Calculated properties

ScV<sub>2</sub>O<sub>6</sub> [Cm]
functional: hybrid DFT (HSE06)
energy of formation: -2.8 eV/atom